When CuRh2CaB (P4/mmm) is calculated with r2SCAN meta-GGA, the cell volume V is 70.70 Å³ and the number of atoms in the cell is 5.
When NaBa5Pd2 (Immm) is calculated with r2SCAN meta-GGA, the cell volume is 717.0 Å³ and the number of formula units Z is 2.
When Cu2O3 (Fdd2) is calculated with r²SCAN+rVV10, the volume of the unit cell (40 atoms) is 384.4 Å³.
When AlF3 (Pm-3m) is calculated with r2SCAN meta-GGA, the unit cell volume (4 atoms) is 47.24 Å³ and the volume per atom is 11.81 Å³.
We ran r2SCAN meta-GGA on ZnAuPd2 (P4/mmm) and found that its volume of the unit cell (Z = 1) is 60.24 Å³.
When InCa2CsCl6 (R3) is calculated with DFT-LDA, the unit cell volume (hexagonal axes) is 845.9 Å³ and the number of atoms in the cell is 30.
We ran SevenNet-0 (machine-learned potential) on Ir3CoSb4Te4 (R3) and found that its unit cell volume (hexagonal axes, 36 atoms) is 804.7 Å³.
When Fe2Sr2Si2C (C2/m) is calculated with r2SCAN meta-GGA, the unit cell volume is 263.3 Å³ and the number of atoms in the cell is 14.